Simulation summary

formula; space group; method; remark; result
SrSiP2O8; P-3, trigonal; DFT-r2SCAN; -; "cell volume V 136.4 Å³; number of atoms in the cell 12"
FeRhSrB2; I-4m2, tetragonal; DFT-r2SCAN; doubtful: a missing or small moment may come from starting with too little spin, or none; "cell volume V 152.5 Å³; number of formula units Z 2"
InZnAgTi; P4mm, tetragonal; LAK; -; "cell volume V 74.18 Å³; number of formula units Z 1; volume per atom 18.55 Å³"
TiPd2Zn; I4/mmm; DFT-r2SCAN; -; cell volume V (Z = 2) 116.4 Å³
Al3BSb4; R3m, rhombohedral; DFT-HSE06; -; cell volume V (hexagonal axes, 24 atoms) 635.9 Å³
Au2PtLa6N; P21/c, monoclinic; DFT-r2SCAN; -; "cell volume V 568.8 Å³; number of atoms in the cell 20"
Rh2TaZr; P4/mmm, tetragonal; optB88-vdW; -; "cell volume V 67.50 Å³; number of atoms in the cell 4"
Na6CO; P-6m2, hexagonal; MACE-MPA-0 (machine-learned potential); -; "cell volume V 150.9 Å³; number of formula units Z 1; volume per atom 18.86 Å³"
BiTl3Se3; R3m, rhombohedral; DFT-PBE; -; cell volume V (hexagonal axes, 21 atoms) 693.0 Å³
sodium cuprate(III); Cmc21, orthorhombic; DFT-PBE; -; "cell volume V (16 atoms) 199.9 Å³; volume per atom 12.49 Å³"
GaHg2AgSe3S; Cm, monoclinic; DFT-r2SCAN; -; "cell volume V (16 atoms) 420.5 Å³; volume per atom 26.28 Å³"
iron(III) oxyhydroxide; P212121, orthorhombic; r²SCAN+U; -; "cell volume V 218.6 Å³; number of formula units Z 4"
hafnium(IV) sulfide; R-3m, rhombohedral; DFT (LDA); -; "cell volume V (hexagonal axes) 192.4 Å³; number of formula units Z 3; volume per atom 21.38 Å³"
Sc2O3; R-3c; DFT-PBE; -; "cell volume V (hexagonal axes) 355.9 Å³; number of atoms in the cell 30; volume per atom 11.86 Å³"
Cd3PdSr2; Cm, monoclinic; DFT-r2SCAN; -; "cell volume V 324.2 Å³; number of formula units Z 2"
SnF3; Fm-3m, cubic; DFT-r2SCAN; -; "cell volume V 659.0 Å³; number of formula units Z 8"